DFT results

* YAlSiO5 in Pbam, #55: r2SCAN total magnetic moment per formula unit 0.00 μB
* AgRhO2 in P63/mmc: r2SCAN+U+rVV10 total spin moment 0.00 μB/formula unit
* Ba2B5O9Cl in C2, #5: r2SCAN net magnetic moment 0.00 μB per formula unit
* KTa4O8F5 in C2221, #20: r2SCAN magnetic moment per formula unit 0.00 μB